Calculated properties

Crystal & Symmetry & Theory & Result \\
\hline
trigonal BaTlSn & P3m1, #156 & r2SCAN & volume of the unit cell (3 atoms) 108.5 Å³ \\
TaWO4 & Cmmm & PBEsol & volume of the conventional unit cell (12 atoms) 136.0 Å³ \\
orthorhombic NaZnF$_3$ & Pnma, #62 & SevenNet-0 (machine-learned potential) & unit cell volume (20 atoms) 246.3 Å³ \\
monoclinic AgNb$_2$Se$_4$S$_2$ & C2/m, #12 & r²SCAN+rVV10 & unit cell volume 390.6 Å³; number of atoms in the cell 18; volume per atom 21.70 Å³ \\